First-principles data

1. SrPd$_3$O$_6$ (Cmmm), calculated at 300 K: r2SCAN meta-GGA frequency below which heat is carried (50%) 71 cm-1, frequency below which heat is carried (90%) 207 cm-1
2. amorphous Ge$_{27}$Te$_{23}$Se$_{50}$ (at.%): r2SCAN+rVV10 (remark: a learned potential made the glass) electronic dielectric constant 7.91, static dielectric constant 12.2